{"compound": "YZr2Ga6", "space_group": "P6/mmm", "method": "DFT-r2SCAN", "Fermi-level DOS projected onto Y 4d orbitals (per eV per Y atom)": 0.52, "Fermi-level DOS projected onto Zr 4d orbitals (per eV per Zr atom)": 0.65, "Fermi-level DOS projected onto Ga 4s orbitals (per eV per Ga atom)": 0.009, "Fermi-level DOS projected onto Ga 4p orbitals (per eV per Ga atom)": 0.11}
{"compound": "MgAl2O4", "space_group": "P3m1", "method": "r2SCAN shifted to the HSE06 gap", "threshold energy for direct absorption of 1 per micrometer [eV]": 6.74, "calculated absorption onset relative to the band gap [eV]": 0.25, "threshold energy for direct absorption of 10 per micrometer [eV]": 7.64, "direct optical absorption coefficient α at λ = 589 nm [per μm]": 0.00, "maximum theoretical PV efficiency for a 0.5-micrometer-thick absorber (direct absorption only) [%]": 0.0}
{"compound": "BaSrVS4", "space_group": "P21/m", "method": "r2SCAN+rVV10", "local magnetic moment on V [μB]": 0.85}
{"compound": "Sr8Sb5Te", "space_group": "I-4", "method": "r2SCAN+rVV10", "E_form [eV/atom]": -1.37}